Calculated properties

FeSc [#191] / r2SCAN / total magnetic moment: 0.00 μB/formula unit
Ti2ZrCr2CP4 [#44] / r2SCAN (remark: another spin order may be lower) / total magnetic moment per formula unit: 6.00 μB
ThIr3B [Pm-3m] / r2SCAN / net magnetic moment per formula unit: 0.00 μB
C24H30N8NiO12 [P-1] / r²SCAN+rVV10 / total magnetic moment per formula unit: 2.00 μB
Ti3ON [#161] / LDA / net magnetic moment: 0.00 μB/formula unit
Zr7C3Te6 [P-31m] / OFR2 / magnetic moment: 0.00 μB/formula unit
PtCu6O8 [#71] / r2SCAN / magnetic moment: 0.00 μB/formula unit
CoNa3H6 [#148] / r2SCAN / net magnetic moment: 0.00 μB per formula unit
RbNaIn2Te4 [P4/nbm] / r²SCAN+rVV10 / net magnetic moment: 0.00 μB/formula unit
Co2GaV [#123] / r²SCAN+SOC / magnetic moment: 2.01 μB/formula unit
Re2Rb3NCl10 [#139] / r²SCAN+rVV10 / magnetic moment per formula unit: 0.00 μB
R-phase bismuth ferrite / mBJ / total spin moment: 0.00 μB/formula unit
Pt4IrNi3 [#139] / r2SCAN / total spin moment per formula unit: 3.79 μB
tetragonal magnesium manganite / PBE / net moment: 0.00 μB/formula unit
Tm2PdAs [P21/m] / r2SCAN (remark: 4f moments left out) / total spin moment: 0.00 μB per formula unit
Ba3MoO6 [P21/c] / r²SCANh / total spin moment per formula unit: 0.00 μB